Computed values

- gadolinium indate (P63cm): Meep, on r²SCAN with the gap of HSE06 wire-grid extinction ratio (ER) at λ = 193 nm 13.6 dB, transmittance of the wire-grid polariser at a wavelength of 193 nm 47 %
- lead lutetium tantalate (R3): Meep, on r²SCAN with the gap of HSE06 wire-grid extinction ratio (ER) at λ = 193 nm 33.3 dB, transmittance of the wire-grid polariser at a wavelength of 193 nm 24 %
- ScSbSe (P4/nmm): Meep, on r²SCAN+rVV10 wire-grid extinction ratio (ER) at λ = 193 nm 16.6 dB, transmittance of the wire-grid polariser at a wavelength of 193 nm 28 %
- Ca2TeBr2 (R3m): Meep, on r²SCAN with the gap of HSE06 wire-grid extinction ratio (ER) at λ = 193 nm 38.4 dB, transmittance of the wire-grid polariser at a wavelength of 193 nm 25 %